Q: What does HSE06 give for Ag3AuTeSe (R3) (-0.8% biaxial strain in the (0001) plane)?
A: The calculated smallest valence-to-conduction band gap at the same k-point is 1.399 eV, the E_strain is 0.724 meV per atom and the mean biaxial stress (tension positive) is -0.623 GPa.

Q: What does TASK give for SrPb2S3 (P-3m1) (on the lattice of SrPb2Se3)?
A: The calculated smallest valence-to-conduction band gap at the same k-point is 2.530 eV.